r2SCAN+U gives Sr2CuNiO4 (space group I4/mmm) a magnetic moment of 0.98 μB/formula unit.
r2SCAN+rVV10 predicts that CsIr3Ge5 (space group P6/mmm) has a net magnetic moment of 0.00 μB/formula unit.
r²SCAN gives NiMn₂Te₄ (space group No. 12) a total spin moment of 6.27 μB/formula unit.
r²SCAN predicts that MgTi₆N₈ (space group No. 225) has a net magnetic moment of 0.00 μB per formula unit.
HSE06 predicts that CaSb2O6 (space group Pbcn) has a total spin moment of 0.00 μB/formula unit.
HSE06 predicts that calcium metavanadate (space group No. 60) has a total magnetic moment of 0.00 μB per formula unit.
r²SCAN gives Nb15IrC8 (space group Cm) a total spin moment per formula unit of 0.00 μB.
PW91 gives FeCoNi₂ (space group No. 65) a total spin moment of 5.68 μB per formula unit.
r²SCAN predicts that HfTiAu₂ (space group No. 12) (remark: another spin order may be lower) has a net magnetic moment of 1.62 μB per formula unit.
r2SCAN+U+rVV10 predicts that W₁₇O₄₇ (space group No. 10) (remark: the magnetic order is undecided) has a net moment of 4.44 μB/formula unit.
r²SCAN gives Na2CdH4 (space group Fd-3m) a net moment per formula unit of 0.00 μB.
r²SCAN predicts that Na₂Sr(O₂)₂ (space group No. 122) has a magnetic moment of 0.00 μB per formula unit.